First-principles data

SevenNet-l3i5 (machine-learned potential) run on FeIrCo4 (space group Pmmm, no. 47) (remark: not the ground state) finished: volume of the conventional unit cell = 68.17 Å³, number of formula units Z = 1
PW91 run on TiTaSi4 (space group F222, no. 22) finished: unit-cell volume = 348.8 Å³, number of atoms in the cell = 24, volume per atom = 14.53 Å³
MACE-MPA-0 (machine-learned potential) run on SrPbGe2O6 (space group P4/mmm) finished: unit cell volume (Z = 1) = 117.4 Å³, volume per atom = 11.74 Å³
PBEsol run on CdTa2O6 (space group C2/m) finished: cell volume (Z = 2) = 240.0 Å³
vdW-DF3-opt2 run on SbS (space group P-3m1, no. 164) finished: unit-cell volume = 304.4 Å³, number of atoms in the cell = 12
rev-vdW-DF2 run on PbGe2C (space group R3m, no. 160) finished: unit-cell volume (hexagonal axes) = 264.0 Å³, number of formula units Z = 3
optB88-vdW run on PdCdF6 (space group R-3, no. 148) finished: unit cell volume (hexagonal axes, Z = 3) = 322.0 Å³
r²SCAN run on PdPt3Al8 (space group Pm-3m, no. 221) finished: unit cell volume (12 atoms) = 205.2 Å³
r2SCAN+D4 run on PaTe2 (space group P-3m1, no. 164) finished: conventional cell volume (Z = 1) = 114.5 Å³
optPBE-vdW run on Cd4SnSe2Te3 (space group R-3m, no. 166) finished: cell volume V (hexagonal axes) = 840.1 Å³, number of formula units Z = 3
r²SCAN run on Cu2GeTeS2 (space group Imm2, no. 44) finished: unit cell volume = 250.3 Å³, number of atoms in the cell = 12
r2SCAN+D3(BJ) run on Bi3SbSSeTe4 (space group Cm) finished: unit-cell volume = 635.4 Å³, number of formula units Z = 2